Simulation summary

[r2SCAN] Y₂Sn₃ (P-1): intraband plasma frequency = 2.39 eV, root mean square (RMS) electron velocity on the Fermi surface = 3.49 ×10⁵ m/s, ρ·λ = 32.8 ×10⁻¹⁶ Ω m², lowest Drude plasma frequency = 2.14 eV, maximum plasma frequency = 2.73 eV, best-axis ρλ = 26.6 ×10⁻¹⁶ Ω m²
[r2SCAN] TiTa₃Nb₂ (Cmmm): intraband plasma frequency = 5.32 eV, root mean square (RMS) electron velocity on the Fermi surface = 3.78 ×10⁵ m/s, ρ·λ = 7.37 ×10⁻¹⁶ Ω m², lowest Drude plasma frequency = 4.72 eV, maximum plasma frequency = 6.14 eV, best-axis ρλ = 5.56 ×10⁻¹⁶ Ω m²